DFT results

formula	case	method	lowest energy found relative to the nearest pair (charge +1, 3.61 Å apart) [eV]	lowest energy found relative to the nearest pair (charge +1, 3.75 Å apart) [eV]	lowest energy found relative to the nearest pair (charge +1, 3.96 Å apart) [eV]	lowest energy found relative to the nearest pair (charge +1, 4.31 Å apart) [eV]	lowest energy found relative to the nearest pair (charge +1, 4.57 Å apart) [eV]	lowest energy found relative to the nearest pair (charge +1, 4.81 Å apart) [eV]
m-zirconium dioxide	vacancy–lanthanum defect pair (V$_\text{O}$–La$_\text{Zr}$)	r2SCAN	0.64	0.92	0.75	0.90	0.84	0.77